DFT-r2SCAN gives CdIn2Se4 (P-42m) a volume of the conventional unit cell (7 atoms) of 204.1 Å³.
DFT-PBE gives In2AlP3 (P3m1) a volume of the conventional unit cell (Z = 2) of 297.2 Å³.
DFT-PBEsol predicts that Fe6Cu3PdNi2 (P4/mmm) has a volume of the conventional unit cell of 137.9 Å³ and a number of atoms in the cell of 12.
r2SCAN+rVV10 gives CdBi3 (Im-3m) a volume of the conventional unit cell (8 atoms) of 250.3 Å³ and a volume per atom of 31.29 Å³.